Calculations on V [Im-3m] with r²SCAN yield a volume of the conventional unit cell (2 atoms) of 26.66 Å³.
Calculations on Ag2Zr [I4/mmm, No. 139] with PET-OMAD-S (machine-learned potential) yield a cell volume V of 109.6 Å³ and a number of atoms in the cell of 6.
Calculations on AlCa2F8 [C2/m, No. 12] with r²SCAN yield a unit-cell volume (Z = 2) of 276.8 Å³.
Calculations on GeTaO4 [C2/m] with r²SCAN yield a conventional cell volume (Z = 8) of 721.0 Å³.
With r²SCAN, we obtain for Cr5MnIr6 [Immm] a cell volume V of 326.4 Å³ and a number of formula units Z of 2.
Calculations on CsBH2F2 [Imm2] with r²SCAN yield a unit-cell volume (12 atoms) of 207.6 Å³.
Calculations on PdTiSi2 [Pmn21, No. 31] with PW91 yield a volume of the conventional unit cell (8 atoms) of 118.3 Å³.
Calculations on ordered Ga0.5In0.5N [R-3m, No. 166] with PET-MAD-S 1.6+D3(BJ) (machine-learned potential) yield a unit cell volume (hexagonal axes) of 130.4 Å³ and a number of atoms in the cell of 12.
With PBEsol, we obtain for BaCa2PAs [P4mm] a volume of the conventional unit cell (Z = 1) of 175.2 Å³.
With SevenNet-0 (machine-learned potential), we obtain for Nb2W [Fmmm, No. 69] a volume of the unit cell of 212.6 Å³, a number of atoms in the cell of 12 and a volume per atom of 17.72 Å³.
With HSEsol+SOC, we obtain for Sn4Cu4Pd3Ni5 [Pmmm, No. 47] a cell volume (16 atoms) of 216.7 Å³.
Calculations on Hf2N [P-3m1] with r²SCAN yield a conventional cell volume of 46.49 Å³ and a number of formula units Z of 1.
With PBE, we obtain for B5P4Sb [Imm2] a unit cell volume (Z = 2) of 257.6 Å³.
With r²SCAN, we obtain for In2PaVO8 [Cmmm] a unit cell volume of 302.2 Å³ and a number of atoms in the cell of 24.
With r²SCAN, we obtain for cubic ZrP2O7 [Pa-3, No. 205] a cell volume V of 607.6 Å³ and a number of atoms in the cell of 40.
Calculations on Ga2Ti3V2O12 [C2/m] with r2SCAN+U yield a volume of the conventional unit cell of 490.6 Å³ and a number of formula units Z of 2.
Calculations on KGeO3 [P4mm, No. 99] with r²SCAN yield a volume of the unit cell (Z = 1) of 69.94 Å³.
With r²SCAN, we obtain for Sn4PdCs4 [C2/c, No. 15] a unit cell volume (36 atoms) of 1530 Å³.
With revTPSS, we obtain for CaF2 [Fm-3m] a unit cell volume (Z = 4) of 163.4 Å³ and a volume per atom of 13.62 Å³.
Calculations on Pt2PdFe [P4/mmm, No. 123] with r²SCAN yield a conventional cell volume of 58.37 Å³ and a number of formula units Z of 1.
Calculations on spinel Zn2SnO4 [Fd-3m] with PBEsol yield a cell volume of 643.3 Å³, a number of formula units Z of 8 and a volume per atom of 11.49 Å³.
Calculations on Hf3Ir2Pt13Sn2 [P4/mmm] with PBE yield a volume of the unit cell of 328.4 Å³ and a number of formula units Z of 1.
Calculations on double perovskite TaScCa2O6 with PBEsol yield a unit cell volume (Z = 2) of 240.8 Å³ and a volume per atom of 12.04 Å³.
With r²SCAN, we obtain for CaFeC [P4/nmm] a unit cell volume of 95.85 Å³ and a number of atoms in the cell of 6.
With r2SCAN+rVV10, we obtain for Nd4BI3Cl2 [C2/m, No. 12] a unit-cell volume (Z = 2) of 656.4 Å³.
Calculations on BiGa31As8P24 [R3m, No. 160] with r2SCANh yield a volume of the unit cell (hexagonal axes, 192 atoms) of 4045 Å³.
Calculations on La2MgFe2 [Cmmm] with r²SCAN yield a volume of the conventional unit cell of 252.5 Å³ and a number of atoms in the cell of 10.
With EAM (force field), we obtain for L12 Ni3Pd [Pm-3m, No. 221] a conventional cell volume of 48.07 Å³ and a number of formula units Z of 1.
With r2SCAN+rVV10, we obtain for La6TeSe3S2 [C2/m] a unit cell volume (24 atoms) of 674.2 Å³.
With PET-OMAD-S (machine-learned potential), we obtain for CuYSTe [R-3m, No. 166] a unit cell volume (hexagonal axes, Z = 6) of 548.6 Å³.
With r²SCAN, we obtain for Cs2GeAs2 [Ibam, No. 72] a volume of the unit cell (Z = 4) of 748.8 Å³ and a volume per atom of 37.44 Å³.
With PBEsol, we obtain for Ga2W5Hf [P-4m2, No. 115] a volume of the unit cell (Z = 1) of 125.4 Å³.